Simulation summary

Nb2CuZn [#123] / DFT (r2SCAN) / absorptive part ε2 of the interband dielectric function averaged from 800 to 2500 nm 29
CaNi2(PO4)2 [#148] / r2SCAN+U / mean Bader basin volume V_Bader of Ca 13.1 Å3 / mean Bader basin volume V_Bader of Ni 8.2 Å3 / mean Bader basin volume V_Bader of P 2.8 Å3 / mean Bader basin volume V_Bader of O 12.9 Å3
Ir1.476Rh0.524P [Fm-3m], random alloy / DFT (r2SCAN) / average Ir–P nearest-neighbor distance 2.40 Å / average Rh–P nearest-neighbor distance 2.40 Å
Ca2AgZn4Si3 [#115] / DFT (r2SCAN) / mean Bader basin volume V_Bader of Ca 13.9 Å3 / mean Bader basin volume V_Bader of Ag 21.1 Å3 / mean Bader basin volume V_Bader of Zn 16.3 Å3 / mean Bader basin volume V_Bader of Si 22.6 Å3
SrLu2H4O2 [#164] / DFT (r2SCAN) / energy separation to the next conduction band at the CBM 2.16 eV / closest approach in energy of the top valence band to the next lower band around the VBM 0.77 eV / hole effective mass in the lightest direction 1.34 m_0 / hole effective mass in the heaviest direction 1.39 m_0 / splitting between the spin-up and spin-down valence band maxima 0.00 eV / energy separation between the highest and second-highest valence bands at the VBM k-point 1.30 eV
cinnabar-type HgSe [P3221], Se on Hg's site / DD-RSH-CAM (remark: further charges may be stable) / (+2/+1) charge transition level above the VBM 0.30 eV / (+2/+1) charge transition level below the CBM 1.18 eV / (+1/0) charge transition level above the VBM 0.40 eV / (+1/0) charge transition level below the CBM 1.08 eV
ScTiSb(0 0 1) surface [#139] / r2SCAN+rVV10 / surface energy 1.10 J/m^2
TlGaUBr6 [#163] / r2SCAN+U / Vzz at the Br nucleus -9.40 ×10²¹ V/m² / EFG asymmetry (Br) 0.68 / Br quadrupolar coupling magnitude 70.2 MHz / highest nuclear quadrupole resonance frequency of bromine 37.7 MHz
MoZnInF6(11-20) surface [#149], film thickness 5.5 Å / DFT (r2SCAN) / VBM depth below vacuum 5.32 eV
BaTiO3/Ba0.5Pb0.5TiO3 on Ba0.5Pb0.5TiO3(001) / a dielectric-dependent hybrid with spin–orbit coupling (remark: this method failed a lab check: barrier for electrons) / electron barrier from BaTiO3 into Ba0.5Pb0.5TiO3 0.0331 eV
FeCoP [#129] / DFT (r2SCAN) / ρλ figure of merit along the worst transport axis 27.5 ×10⁻¹⁶ Ω m²
Ca3CdSe4 [P4/mmm] / r2SCAN with spin–orbit coupling / spin splitting ΔEVB 0.00 meV / linear spin-splitting coefficient for holes 0.00 eV Å / conduction-electron spin splitting 0.00 meV / k-linear conduction-band spin-splitting coefficient 0.00 eV Å
V3Rh2Ir3 [Immm] / DFT (r2SCAN) / unscreened Drude plasma energy 4.77 eV / lowest unscreened intraband plasma energy over electric-field directions 4.18 eV / solar absorptance of an opaque sample 32 % / VLT (10 nm film) 8 % / width of the hyperbolic frequency range 0.00 eV / absorptive part ε2 of the interband dielectric function averaged from 800 to 2500 nm 60
LuFe2Si2 [#139] / HSE12s / density of states N(E) averaged over approximately EF ± 0.2 eV 0.481 states/eV per atom
La9Co2Sn3 [#164] / DFT (r2SCAN) / cell volume per atom 30.5 Å^3/atom
BaTe2 [#140] / r2SCAN+rVV10 / modulus of elasticity in shear 18.0 GPa / Young's modulus of elasticity 45.8 GPa / Poisson's ratio (μ) 0.27 / calculated density 5.63 g/cm³ / bulk modulus (K) 33.1 GPa / A^U 0.76
Na3NbBr7 [#8] / r2SCAN+rVV10 shifted to the HSE06 gap / calculated blueshift of the absorption onset from the bandgap 0.12 eV / photon energy at which the direct absorption coefficient reaches 10 μm⁻¹ 3.14 eV / linear absorption coefficient (direct transitions, 589 nm) 0.049 per μm / ideal solar cell efficiency for a 0.5 μm thick absorber with direct absorption only 7.6 %
Y8TiN6 [#148] / DFT (PBEsol) / bulk modulus 105 GPa
Nb3V4Sn2 [#164] / DFT (r2SCAN) (remark: metallic, and in good metals electrons carry most of the heat) / B/G 1.99 / P-wave velocity VP 5.53 km/s / speed of sound (transverse waves) 3.04 km/s / average sound velocity 3.39 km/s / characteristic Debye temperature Θ 393 K / κph,min 0.98 W m-1 K-1
CaAg2In2 [#12] / DFT (r2SCAN) / reflectivity for light of wavelength 450 nm 58 % / reflectivity for light of wavelength 550 nm 62 % / reflectivity for light of wavelength 633 nm 63 % / reflectivity for light of wavelength 650 nm 63 %
Fd-3m Si(100) on C2/m As2Te3(001) / r2SCAN+rVV10 / work of separation per unit area 1.46 J/m^2 / smallest cross-interface atomic separation 2.37 Å / interfacial dipole energy 0.20 eV
ZnMn2S4 [#227] / DFT (r2SCAN) / magnetic moment per atom 1.14 μ_B/atom
Bi3WO7 [#5] / r2SCAN+U / m*_DOS (electrons) 5.9 m_0 / conduction-band effective DOS at 300 K 3.6e+20 cm⁻³ / gap to the next-higher conduction band in the same spin channel 0.01 eV / hole effective mass mp* 4.6 m_0 / hole density-of-states effective mass 3.8 m_0 / effective DOS Nv (T = 300 K) 1.9e+20 cm⁻³
Rh4PdGa3 [#123] / DFT (r2SCAN) / Bader partial charge averaged over Rh sites -0.46 e / Bader partial charge averaged over Pd sites -0.17 e / Bader partial charge averaged over Ga sites 0.67 e
C5HF4N [#62] / hybrid DFT (HSE06) / calculated minimum direct energy gap 4.89 eV / calculated SOC-corrected band gap 4.89 eV
Ag3Cu5 [P2/m], +1.5% biaxial strain in the (001) plane / PET-OMat-S (machine-learned potential) / E_strain 1.192 meV atom⁻¹ / ⟨σ∥⟩ (tension positive) 0.860 GPa
RuAgCu2 [P2/m] / DFT (r2SCAN) / density of states N(E) averaged over approximately EF ± 0.2 eV 0.405 states/eV per atom / average vF 5.306 10⁵ m/s
Pd3B on O-terminated diamond(110) / DFT (r2SCAN) / interfacial energy σ 1.24 J/m^2
La2AgZn4In3 [#115] / DFT (r2SCAN) / L* (CIELAB colour) 79 / a* 0.00 / b* 5 / C* value in CIELAB color space 5
Zn2SeTe(1 1 0) surface [#122], film thickness 14.5 Å / r2SCAN+rVV10 / calculated Eg 2.12 eV; vs experiment: bulk ZnSe0.5Te0.5 (alloy, F-43m): band gap 2.12 eV
Pt15Hg2Pb4Bi8Te2 [#166] / r2SCAN+rVV10 / heat of formation -0.23 eV/atom
spinel GeCu2O4 [I41/amd], Cr substituting for Cu, 1 in 8 / DFT (PBEsol) (remark: doubtful: it relaxed to a cell whose proportions differ from the given one's by over 8%) / cell spin magnetic moment 2.356 μB / maximum atom-resolved spin moment 2.438 μB